Formula, Space group, Functional, Result
Gd₂Re₃B₆, C2/c, r²SCAN, density of states at the Fermi level with spin-orbit coupling 0.37 per eV per atom
Fe₆PdPt₃, P2₁/m, r²SCAN, density of states at the Fermi level with spin-orbit coupling 0.54 per eV per atom
Y₄Te₂SeS, P2/m, r2SCAN+rVV10, density of states at the Fermi level with spin-orbit coupling 0.31 per eV per atom
K3NpZr2S6, C2/m, r²SCAN, density of states at the Fermi level with spin-orbit coupling 0.20 per eV per atom
NbSn₃, Imm2, r²SCAN, density of states at the Fermi level with spin-orbit coupling 0.40 per eV per atom
Ta₃W₂Ir, P4/mmm, r²SCAN, density of states at the Fermi level with spin-orbit coupling 0.65 per eV per atom; binding energy per atom relative to free atoms (SOC included) 7.64 eV atom⁻¹
La₃Ir₂Si₄, C2/m, r²SCAN, density of states at the Fermi level with spin-orbit coupling 0.36 per eV per atom; binding energy per atom relative to free atoms (SOC included) 5.72 eV atom⁻¹
Ta₄FeCu, P4/mcc, r²SCAN, density of states at the Fermi level with spin-orbit coupling 0.78 per eV per atom; binding energy per atom relative to free atoms (SOC included) 6.43 eV atom⁻¹
PaTe₂Cl₂, C2/m, r2SCAN+rVV10, density of states at the Fermi level with spin-orbit coupling 0.51 per eV per atom
LaPtAl, Pnma, r²SCAN, density of states at the Fermi level with spin-orbit coupling 0.43 per eV per atom; binding energy per atom relative to free atoms (SOC included) 5.31 eV atom⁻¹
HfNbGaC, P-3m1, r²SCAN, density of states at the Fermi level with spin-orbit coupling 0.28 per eV per atom
Ag4Ge2Te5, R-3m, r2SCAN+rVV10, density of states at the Fermi level with spin-orbit coupling 0.42 per eV per atom
Tl₃InCr₂Se₆, C2/m, r2SCAN+rVV10, density of states at the Fermi level with spin-orbit coupling 0.06 per eV per atom
WCo₅Ga₄, P4/mmm, r²SCAN, density of states at the Fermi level with spin-orbit coupling 0.27 per eV per atom
Ba₄IrSn, C2/c, r²SCAN, density of states at the Fermi level with spin-orbit coupling 0.43 per eV per atom
Ba5Rh2Au2, Cmce, r²SCAN, density of states at the Fermi level with spin-orbit coupling 0.66 per eV per atom